magnesium chromium selenide (MgCr2Se4) in Fd-3m, No. 227; r2SCAN0; net magnetic moment: 6.00 μB/formula unit
indium aluminum phosphide (In3AlP4) in I-42m, No. 121; DFT (r2SCAN); net magnetic moment: 0.00 μB/formula unit
calcium yttrium aluminum oxide (CaYAlO4) in I4mm, No. 107; DFT (r2SCAN); net magnetic moment: 0.00 μB/formula unit
lanthanum osmium iodide (LaOsI) in R-3m, No. 166; r2SCAN+rVV10; net magnetic moment: 0.00 μB/formula unit
barium osmium bismuth oxide (Ba2OsBiO6) in R-3, No. 148; PBEsol+SOC (remark: other calculations of this phase find no net moment); net magnetic moment: 2.63 μB/formula unit
CsCl-type CoGa; DFT (r2SCAN); net magnetic moment: 0.00 μB/formula unit
S3SeV2 in Pm, No. 6; r2SCAN+rVV10+SOC; net magnetic moment: 2.10 μB/formula unit
niobium gallium carbide (Nb6GaC4) in Cmcm, No. 63; DFT (r2SCAN); net magnetic moment: 0.00 μB/formula unit
HfTaV3W in P63mc; DFT (r2SCAN); net magnetic moment: 0.00 μB/formula unit
Mg-Gd-Ag compound Mg2GdAg in I4/mmm, No. 139; PBEsol+SOC; net magnetic moment: 0.00 μB/formula unit
CoPd7 in Fm-3m; TM; net magnetic moment: 4.45 μB/formula unit
Mn-Ni-Ga compound Mn2Ni3Ga in P-3m1, No. 164; DFT (r2SCAN); net magnetic moment: 9.60 μB/formula unit